Calculations on TlAlF<sub>4</sub> [C2/c, #15] with r2SCAN yield a Fröhlich α (electrons) of 6.78, a Fröhlich polaron coupling constant for holes of 12.5 and an average energy of the polar longitudinal-optic modes of 30 meV.
With r2SCAN, we obtain for palmierite-type Sr<sub>3</sub>(PO<sub>4</sub>)<sub>2</sub> a Fröhlich α (electrons) of 3.44, an electron polaron binding energy of 159 meV, an effective mass of the electron polaron of 0.98 m₀, a Fröhlich polaron coupling constant for holes of 8.59 and an average energy of the polar longitudinal-optic modes of 44 meV.
Calculations on SrLa<sub>3</sub>MgAlO<sub>8</sub> [Amm2, #38] with r2SCAN yield a Fröhlich α (electrons) of 2.50, an electron polaron binding energy of 152 meV, an effective mass of the electron polaron of 1.0 m₀, a Fröhlich polaron coupling constant for holes of 4.92, a binding energy of the hole polaron of 303 meV and an average energy of the polar longitudinal-optic modes of 58 meV.
With r²SCAN+rVV10 and r²SCAN, we obtain for 4H-SnS<sub>2</sub> a Fröhlich α (electrons) of 0.852, an electron polaron binding energy of 32 meV, an effective mass of the electron polaron of 0.47 m₀, a Fröhlich polaron coupling constant for holes of 1.71, a binding energy of the hole polaron of 65 meV and a polaron effective mass m<sub>p</sub>* (holes) of 2.1 m₀.
With r2SCAN, we obtain for SrYAl<sub>3</sub>O<sub>7</sub> [Cmm2, #35] a Fröhlich α (electrons) of 2.52, an electron polaron binding energy of 153 meV, an effective mass of the electron polaron of 0.79 m₀, a Fröhlich polaron coupling constant for holes of 9.20 and an average energy of the polar longitudinal-optic modes of 59 meV.
With r2SCAN, we obtain for La<sub>2</sub>Si<sub>2</sub>O<sub>7</sub> [P1, #1] a Fröhlich α (electrons) of 8.45, a Fröhlich polaron coupling constant for holes of 9.07 and an average energy of the polar longitudinal-optic modes of 57 meV.
Calculations on α-BaCu<sub>2</sub>Se<sub>2</sub> with r2SCAN yield a Fröhlich α (electrons) of 0.679, an electron polaron binding energy of 13 meV, an effective mass of the electron polaron of 0.25 m₀, a Fröhlich polaron coupling constant for holes of 1.11, a binding energy of the hole polaron of 21 meV and a polaron effective mass m<sub>p</sub>* (holes) of 0.62 m₀.
With r²SCAN+rVV10 and r²SCAN, we obtain for AgGaTeS [Cc, #9] a Fröhlich α (electrons) of 0.252, an electron polaron binding energy of 7.4 meV, an effective mass of the electron polaron of 0.13 m₀, a Fröhlich polaron coupling constant for holes of 0.429, a binding energy of the hole polaron of 13 meV and a polaron effective mass m<sub>p</sub>* (holes) of 0.32 m₀.
Calculations on InSiO<sub>3</sub> [P-31m, #162] with r2SCAN yield a Fröhlich α (electrons) of 1.37, an electron polaron binding energy of 107 meV, an effective mass of the electron polaron of 0.49 m₀, a Fröhlich polaron coupling constant for holes of 2.16, a binding energy of the hole polaron of 176 meV and a polaron effective mass m<sub>p</sub>* (holes) of 1.3 m₀.
With r2SCAN, we obtain for La<sub>2</sub>ThS<sub>5</sub> [Pnma, #62] a Fröhlich α (electrons) of 1.57, an electron polaron binding energy of 57 meV, an effective mass of the electron polaron of 1.0 m₀, a Fröhlich polaron coupling constant for holes of 1.46, a binding energy of the hole polaron of 53 meV and a polaron effective mass m<sub>p</sub>* (holes) of 0.84 m₀.
Calculations on Ba<sub>3</sub>Al<sub>10</sub>GeO<sub>20</sub> [C2/m, #12] with r2SCAN yield a Fröhlich α (electrons) of 2.43, an electron polaron binding energy of 147 meV, an effective mass of the electron polaron of 0.68 m₀, a Fröhlich polaron coupling constant for holes of 7.53 and an average energy of the polar longitudinal-optic modes of 59 meV.
Calculations on Al<sub>3</sub>BC [P6<sub>3</sub>/mmc, #194] with r2SCAN yield a Fröhlich α (electrons) of 0.717, an electron polaron binding energy of 33 meV, an effective mass of the electron polaron of 0.30 m₀, a Fröhlich polaron coupling constant for holes of 1.05, a binding energy of the hole polaron of 49 meV and a polaron effective mass m<sub>p</sub>* (holes) of 0.76 m₀.
Calculations on cubic perovskite KMgH<sub>3</sub> with r2SCAN yield a Fröhlich α (electrons) of 1.18, an electron polaron binding energy of 153 meV, an effective mass of the electron polaron of 0.46 m₀, a Fröhlich polaron coupling constant for holes of 1.75, a binding energy of the hole polaron of 227 meV and a polaron effective mass m<sub>p</sub>* (holes) of 1.1 m₀.
With r2SCAN, we obtain for KCuThS3 [Cmcm] a Fröhlich α (electrons) of 2.40, an electron polaron binding energy of 76 meV, an effective mass of the electron polaron of 1.7 m₀, a Fröhlich polaron coupling constant for holes of 3.14 and a binding energy of the hole polaron of 98 meV.
With r²SCAN+rVV10 and r²SCAN, we obtain for AlSbO<sub>3</sub> [R-3, #148] a Fröhlich α (electrons) of 1.92, an electron polaron binding energy of 164 meV, an effective mass of the electron polaron of 1.7 m₀, a Fröhlich polaron coupling constant for holes of 1.40, a binding energy of the hole polaron of 121 meV and a polaron effective mass m<sub>p</sub>* (holes) of 0.86 m₀.
Calculations on Tl<sub>2</sub>C<sub>2</sub>O<sub>4</sub> [P2<sub>1</sub>/c, #14] with r2SCAN yield a Fröhlich α (electrons) of 6.11, a Fröhlich polaron coupling constant for holes of 6.07 and an average energy of the polar longitudinal-optic modes of 25 meV.
Calculations on V2WO8 [Cm] with r2SCAN yield a Fröhlich α (electrons) of 3.58, an electron polaron binding energy of 234 meV and an average energy of the polar longitudinal-optic modes of 64 meV.
With r2SCAN, we obtain for gamma-Li<sub>3</sub>VO<sub>4</sub> a Fröhlich α (electrons) of 10.3 and an average energy of the polar longitudinal-optic modes of 85 meV.
With r2SCAN, we obtain for CaO<sub>2</sub> [C2/c, #15] a Fröhlich α (electrons) of 4.45, an electron polaron binding energy of 271 meV and an average energy of the polar longitudinal-optic modes of 56 meV.
With r2SCAN, we obtain for LaSF [P6<sub>3</sub>/mmc, #194] a Fröhlich α (electrons) of 1.87, an electron polaron binding energy of 76 meV, an effective mass of the electron polaron of 0.72 m₀, a Fröhlich polaron coupling constant for holes of 2.09, a binding energy of the hole polaron of 86 meV and a polaron effective mass m<sub>p</sub>* (holes) of 0.93 m₀.
Calculations on SrVO<sub>2</sub>(PO<sub>4</sub>) [P2<sub>1</sub>/c, #14] with r2SCAN yield a Fröhlich α (electrons) of 11.0, a Fröhlich polaron coupling constant for holes of 7.42 and an average energy of the polar longitudinal-optic modes of 53 meV.
Calculations on Rb<sub>2</sub>As<sub>3</sub> [Fmmm, #69] with r²SCAN+rVV10 and r²SCAN yield a Fröhlich α (electrons) of 1.68, an electron polaron binding energy of 23 meV, an effective mass of the electron polaron of 0.93 m₀, a Fröhlich polaron coupling constant for holes of 1.55, a binding energy of the hole polaron of 21 meV and a polaron effective mass m<sub>p</sub>* (holes) of 0.76 m₀.
Calculations on CuAuAl<sub>2</sub>Te<sub>4</sub> [I-4, #82] with r²SCAN+rVV10 and r²SCAN yield a Fröhlich α (electrons) of 0.151, an electron polaron binding energy of 4.0 meV, an effective mass of the electron polaron of 0.12 m₀, a Fröhlich polaron coupling constant for holes of 0.303, a binding energy of the hole polaron of 7.9 meV and an average energy of the polar longitudinal-optic modes of 26 meV.
With r2SCAN, we obtain for BaAlBO<sub>4</sub> [Cm, #8] a Fröhlich α (electrons) of 3.19, an electron polaron binding energy of 168 meV, an effective mass of the electron polaron of 1.0 m₀, a Fröhlich polaron coupling constant for holes of 6.73 and an average energy of the polar longitudinal-optic modes of 50 meV.